Calculated properties

Sr4Zn3Ge (space group Pmm2) by DFT (r2SCAN) → hull distance 48 meV/atom, cohesive energy Ec 2.27 eV/atom, Fermi-level density of states 0.63 per eV per atom, bare Sommerfeld coefficient 11.92 mJ/(mol K²), ρ_calc 4.17 g cm⁻³
YNiHf2N4 (space group Cmcm) by DFT (r2SCAN) → hull distance 54 meV/atom, cohesive energy Ec 6.63 eV/atom, Fermi-level density of states 0.22 per eV per atom, bare Sommerfeld coefficient 4.08 mJ/(mol K²), ρ_calc 9.83 g cm⁻³, energy of formation including the spin-orbit interaction -1.542 eV/atom
D024 HfPt3 (space group P6_3/mmc) by DFT (r2SCAN) → hull distance 0.0 meV/atom, cohesive energy Ec 7.00 eV/atom, Fermi-level density of states 0.09 per eV per atom, bare Sommerfeld coefficient 0.84 mJ/(mol K²), ρ_calc 19.7 g cm⁻³, energy of formation including the spin-orbit interaction -1.121 eV/atom; vs experimental value: formation enthalpy -513 kJ/mol (298 K)
Zr4GeC2Bi (space group P-6m2) by DFT (r2SCAN) → hull distance 72 meV/atom, cohesive energy Ec 6.34 eV/atom, Fermi-level density of states 0.45 per eV per atom, bare Sommerfeld coefficient 8.40 mJ/(mol K²), ρ_calc 7.87 g cm⁻³, energy of formation including the spin-orbit interaction -0.808 eV/atom
MgCu4Sn (space group F-43m) by DFT (r2SCAN) → hull distance 0.0 meV/atom, cohesive energy Ec 3.54 eV/atom, Fermi-level density of states 0.14 per eV per atom, bare Sommerfeld coefficient 1.98 mJ/(mol K²), ρ_calc 7.73 g cm⁻³, energy of formation including the spin-orbit interaction -0.117 eV/atom
BaLa2Ag2Sn2 (space group R-3m) by DFT (r2SCAN) → hull distance 105 meV/atom, cohesive energy Ec 3.75 eV/atom, Fermi-level density of states 0.10 per eV per atom, bare Sommerfeld coefficient 1.54 mJ/(mol K²), ρ_calc 6.85 g cm⁻³, energy of formation including the spin-orbit interaction -0.583 eV/atom
Ti4AgC3 (space group P6_3/mmc) by DFT (r2SCAN) → hull distance 47 meV/atom, cohesive energy Ec 6.34 eV/atom, Fermi-level density of states 0.44 per eV per atom, bare Sommerfeld coefficient 8.32 mJ/(mol K²), ρ_calc 5.71 g cm⁻³
CoIr2Al4 (space group R-3m) by DFT (r2SCAN) → hull distance 53 meV/atom, cohesive energy Ec 5.55 eV/atom, Fermi-level density of states 0.45 per eV per atom, bare Sommerfeld coefficient 7.42 mJ/(mol K²), ρ_calc 9.10 g cm⁻³, energy of formation including the spin-orbit interaction -0.780 eV/atom
Ca2Au4Al3Sn (space group P-4m2) by DFT (r2SCAN) → hull distance 49 meV/atom, cohesive energy Ec 3.82 eV/atom, Fermi-level density of states 0.38 per eV per atom, bare Sommerfeld coefficient 8.9 mJ/(mol K²), ρ_calc 8.45 g cm⁻³, energy of formation including the spin-orbit interaction -0.661 eV/atom
LuRhGe (space group Pnma) by DFT (r2SCAN) → hull distance 0.0 meV/atom, cohesive energy Ec 5.59 eV/atom, Fermi-level density of states 0.34 per eV per atom, bare Sommerfeld coefficient 2.43 mJ/(mol K²), ρ_calc 10.91 g cm⁻³
Ag3Zn3Ga (space group P-1) by DFT (r2SCAN) → hull distance 42 meV/atom, cohesive energy Ec 2.27 eV/atom, Fermi-level density of states 0.21 per eV per atom, bare Sommerfeld coefficient 3.50 mJ/(mol K²), ρ_calc 8.61 g cm⁻³
MnRh2Al3 (space group P4/mmm) by DFT (r2SCAN) → hull distance 24 meV/atom, cohesive energy Ec 5.01 eV/atom, Fermi-level density of states 0.24 per eV per atom, bare Sommerfeld coefficient 3.42 mJ/(mol K²), ρ_calc 7.08 g cm⁻³